monoclinic Ag3Au4Ga2 (C2/m)
functional: r2SCAN meta-GGA
Ag-4d N(EF) per eV per Ag atom: 0.052
Au-5d N(EF) per eV per Au atom: 0.080
Ga-4s N(EF) per eV per Ga atom: 0.11
Ga-4p N(EF) per eV per Ga atom: 0.42

monoclinic In2ZrSe3 (P2_1/m)
functional: r2SCAN meta-GGA
ρ: 5.42 g/cm^3
signed distance to the hull of all other phases (positive above): 39 meV/atom
atomization energy per atom: 3.99 eV/atom

RaInO6I (P312)
functional: HSE06 hybrid DFT
computed Eg: 3.92 eV

trigonal BaBeSbH (P3m1), in the SrBeSbH lattice
functional: GGA-PBEsol
low-frequency dielectric constant: 13.8

Y3Au2Zn2Si4 (Immm)
functional: r2SCAN meta-GGA
real part of the dielectric function at 633 nm: 3.7
ε″(633 nm): 17

MgTiAg4 (Cmmm)
functional: HSE12
mean atomic volume: 17.2 Å3/atom

rhombohedral Ba5La3Se8 (R-3m)
functional: r2SCAN+rVV10
mean atomic volume: 32.4 Å3/atom

K3VMo3O13·2H2O (C2/m)
functional: HSE06 hybrid DFT
computed smallest valence-to-conduction band separation at the same k-point: 4.46 eV
computed band gap including spin-orbit coupling: 4.46 eV